First-principles data

Crystal	Space group	Theory	Result
ZrNbN	P4/nmm	r2SCAN	conventional cell volume (Z = 2) 86.76 Å³
Ti$_{2}$Rh$_{3}$	I4/mmm, No. 139	PET-OMAD-S (machine-learned potential)	conventional cell volume 143.4 Å³; number of formula units Z 2; volume per atom 14.34 Å³
YCuGa$_{5}$	P4/mmm, No. 123	HSE06	conventional cell volume 126.8 Å³; number of formula units Z 1
Mg4HgCd2ZnSb16	P1	r²SCAN+rVV10	conventional cell volume 828.5 Å³; number of atoms in the cell 24; volume per atom 34.52 Å³
hcp Mg	P63/mmc	PBE+D3(BJ)	conventional cell volume 43.26 Å³; number of atoms in the cell 2
Ba$_{2}$TiTaO$_{6}$	Fm-3m, No. 225	PBEsol	conventional cell volume (40 atoms) 521.7 Å³
MgGeS$_{3}$	R-3, No. 148	PBEsol	conventional cell volume (hexagonal axes) 563.7 Å³; number of formula units Z 6
Al$_{7}$InAs$_{8}$	P-3m1, No. 164	PBEsol	conventional cell volume 299.6 Å³; number of formula units Z 1
HfTi3N4	Pm-3m	LDA	conventional cell volume (8 atoms) 77.55 Å³
Zr$_{6}$AlN	R-3, No. 148	mBEEF	conventional cell volume (hexagonal axes, Z = 3) 473.7 Å³
TlSe$_{3}$Cl	R3m, No. 160	LDA	conventional cell volume (hexagonal axes, 15 atoms) 422.7 Å³
AlB2-type UB$_{2}$	-	r2SCAN	conventional cell volume 33.42 Å³; number of atoms in the cell 3; volume per atom 11.14 Å³
Fe$_{3}$Co$_{3}$Ni$_{2}$	Pmmm, No. 47	PET-OMat-S (machine-learned potential)	conventional cell volume (8 atoms) 89.40 Å³; volume per atom 11.17 Å³
α-La$_{3}$Al$_{11}$	-	r2SCAN	conventional cell volume 587.7 Å³; number of atoms in the cell 28; volume per atom 20.99 Å³
Pb2GaNbO6	P4/mmm	PET-OMat-S (machine-learned potential)	conventional cell volume (10 atoms) 131.4 Å³
Nb$_{3}$ReCo$_{2}$	Fmm2, No. 42	r2SCAN	conventional cell volume 354.0 Å³; number of atoms in the cell 24
HfZr3Si4	Pm	r2SCAN	conventional cell volume 139.8 Å³; number of atoms in the cell 8
AgCd$_{2}$InO$_{4}$	I-42m, No. 121	SCAN+rVV10	conventional cell volume 258.7 Å³; number of formula units Z 2
MgMoO$_{4}$	P-1, No. 2	r2SCAN	conventional cell volume (Z = 2) 156.8 Å³
BaHg2Bi4	Cmmm	rev-vdW-DF2	conventional cell volume 448.5 Å³; number of formula units Z 2
Y$_{2}$MnNi$_{4}$As$_{3}$	P-4m2, No. 115	PBEsol	conventional cell volume 151.8 Å³; number of formula units Z 1
Ge3Sn3N8	Pm	PBEsol	conventional cell volume (14 atoms) 196.8 Å³; volume per atom 14.06 Å³
FeB-type TiSi	-	PET-OMat-S (machine-learned potential)	conventional cell volume (8 atoms) 119.6 Å³
OsAu$_{2}$Be$_{3}$	P4/mmm, No. 123	r2SCAN	conventional cell volume (6 atoms) 72.72 Å³